Simulation summary

Crystal; Symmetry; Theory; Line resistivity at 8 nm linewidth and 300 K (square cross-section) [μΩ cm]
TiCuSiAs; P4/nmm; PBEsol; 53.5
LaPd2Si2; I4/mmm; PBEsol; 18.5
CaRhH3; Pm-3m; PBEsol; 4.8
Co2AlSi3; P-4m2; PBEsol; 26.0
Zr2SiAs3; P-4m2; PBEsol; 40.1
Zr2PI2; P-3m1; PBEsol; 39.6
ScAlGe; I4/mmm; PBEsol; 43.8
Li2CaAu4; I4/mmm; PBEsol; 25.9
YSn; Cmcm; PBEsol; 22.3
YRh2; Fd-3m; PBEsol; 45.1
Be2ZnP2; P-3m1; PBEsol; 69.0
YPd3H; P63/mmc; PBEsol; 10.1
TbTl; Pm-3m; PBEsol; 58.3
rock-salt LuS; Fm-3m; PBEsol; 26.9
Ba4AlGe3; Pmm2; PBEsol; 87.3